crystal, symmetry, method, result
HgCd2SeS2, Cmc21, r2SCAN+rVV10, isochoric molar heat capacity at 50 K 62.4 J/(mol K); isochoric molar heat capacity at 100 K 100.8 J/(mol K); isochoric molar heat capacity at 200 K 132.0 J/(mol K); isochoric molar heat capacity at 298 K 141.0 J/(mol K); isochoric molar heat capacity at 600 K 147.6 J/(mol K); isochoric molar heat capacity at 1000 K 148.8 J/(mol K)
NiRuPt14, No. 38, r2SCAN, formation energy relative to the convex hull 48 meV per atom; cohesive energy (E_coh) 5.64 eV per atom; total density of states (TDOS) at E_F 1.33 per eV per atom; bare Sommerfeld coefficient 50.2 mJ/(mol K²); ρ_calc 19.91 g/cm³; spin-orbit-corrected formation energy per atom 0.022 eV per atom
RuCo2Ag, No. 156, PBEsol+DMFT, γ_el 62.88 mJ/(mol K²)
Y2AgSn, No. 225, PBEsol, wavenumber of the lowest-lying optical phonon at the Brillouin zone centre (negative if imaginary) 73.03 cm⁻¹; linear CTE α_avg (300 K) 12.92 ppm/°C; Grüneisen γ(300 K) 1.678; C_p(300 K) 101.72 J/(mol K); S at 298.15 K 184.96 J/(mol K)